formula	space group	functional	remark	result
Y4ZnC2Bi	P-6m2, #187	r2SCAN meta-GGA	-	conventional cell volume 175.6 Å³; number of formula units Z 1; volume per atom 21.95 Å³
WPt2Cu	P4/mmm, #123	DFT (PBEsol)	-	unit-cell volume 56.69 Å³; number of atoms in the cell 4
Cu2CdGeS4	I-42m, #121	r2SCAN meta-GGA	-	unit-cell volume 316.6 Å³; number of atoms in the cell 16
GaBSi4P2	I-4, #82	PBEsol+D3	-	cell volume V 277.5 Å³; number of atoms in the cell 16
CrHf2CN2	C2/m, #12	r2SCAN meta-GGA	-	unit cell volume (Z = 4) 265.0 Å³
Y3Sc3ReTe2	P-62m	r2SCAN meta-GGA	-	conventional cell volume 224.0 Å³; number of formula units Z 1
cubic RbPbBr3	Pm-3m, #221	HSE06 hybrid DFT	-	cell volume V (5 atoms) 209.7 Å³; volume per atom 41.94 Å³
B7P2As3Sb2	R3m	DFT (PBEsol)	-	unit cell volume (hexagonal axes) 594.7 Å³; number of formula units Z 3; volume per atom 14.16 Å³
Sc3GaN4	I4/mmm, #139	PET-OMAD-S (machine-learned potential)	-	conventional cell volume 172.4 Å³; number of atoms in the cell 16
PrOs2B2	Fddd, #70	r2SCAN meta-GGA	-	unit-cell volume 608.4 Å³; number of formula units Z 8
Zn4MnSe5	R3m	r2SCAN meta-GGA	-	cell volume (hexagonal axes, Z = 3) 695.1 Å³
TaMoN	P4/nmm, #129	PET-OMat-S (machine-learned potential)	-	unit cell volume 75.17 Å³; number of atoms in the cell 6
α-FePO4	-	DFT (PBE)	not the ground state	unit cell volume 269.3 Å³; number of formula units Z 3
Ca2Pd2In	Immm, #71	r2SCAN meta-GGA	-	conventional cell volume 230.7 Å³; number of formula units Z 2; volume per atom 23.07 Å³
SnV2O6	P-31m, #162	r2SCAN meta-GGA	-	volume of the unit cell (9 atoms) 93.51 Å³
HfPdNiAl	F-43m, #216	r2SCAN meta-GGA	-	volume of the unit cell 241.9 Å³; number of atoms in the cell 16
rock-salt LaTe	Fm-3m, #225	LAK	-	unit cell volume (8 atoms) 287.6 Å³
PdPt3Ag4	C222	HISS	-	volume of the unit cell 258.8 Å³; number of atoms in the cell 16
Hf3Zn2	P4/mmm, #123	DFT (PBEsol)	-	volume of the unit cell 182.0 Å³; number of formula units Z 2; volume per atom 18.20 Å³
Mg5Ni8O13	P3, #143	r2SCAN+U	-	unit-cell volume (78 atoms) 716.8 Å³
Sc2CuGe3	P-6m2, #187	r2SCAN+D3(BJ)-ATM	-	unit cell volume (6 atoms) 102.0 Å³
Cd5Se4Te	R3m, #160	r2SCAN meta-GGA	-	volume of the unit cell (hexagonal axes) 903.4 Å³; number of formula units Z 3
TiO	Fm-3m	rSCAN	-	volume of the conventional unit cell 77.29 Å³; number of formula units Z 4
In4Bi	P-3m1	HSE06 hybrid DFT	-	cell volume (Z = 1) 140.2 Å³; volume per atom 28.04 Å³
MgZn2Cl6	C2/m, #12	r2SCAN+rVV10	-	conventional cell volume 384.0 Å³; number of atoms in the cell 18
Y4MnFe3O12	Pc, #7	r2SCAN meta-GGA	-	cell volume V (Z = 2) 448.4 Å³; volume per atom 11.21 Å³
Sc6S2Se	C2/m, #12	PET-MAD-S 1.6 (machine-learned potential)	-	unit cell volume 355.1 Å³; number of formula units Z 2
Zr2RuC	P63/mmc, #194	PET-OMat-S (machine-learned potential)	-	unit-cell volume (Z = 2) 126.2 Å³; volume per atom 15.78 Å³
MgLa3S	Pmmm, #47	r2SCAN meta-GGA	-	unit cell volume (5 atoms) 166.2 Å³
HfSnS2Se2	P3m1, #156	PET-OMat-S+D3(BJ) (machine-learned potential)	-	cell volume V (6 atoms) 142.0 Å³
GaAlAs2	P3m1, #156	MACE-MPA-0 (machine-learned potential)	-	volume of the conventional unit cell (12 atoms) 283.2 Å³
Hf2CSi	R-3m, #166	DFT (PBE)	-	cell volume V (hexagonal axes) 187.5 Å³; number of formula units Z 3